LiGdAuIn [F-43m] by r²SCAN => magnitude of the Gd spin magnetic moment with spin-orbit coupling 7.10 μ_B